At the r²SCAN-L level, YAlN2 (P2/m) shows an effective mass of electrons of 0.36 mₑ.
At the DFT (r2SCAN) level, Rb2Si4O9 (P63/m) shows an effective mass of electrons of 0.44 mₑ.
At the DFT (r2SCAN) level, CsNa2GaF6 (R3) shows an effective mass of electrons of 0.55 mₑ.
At the r²SCAN+rVV10 level, C14H22Cl4N2NiO10 (P-1) shows an effective mass of electrons of 42.00 mₑ.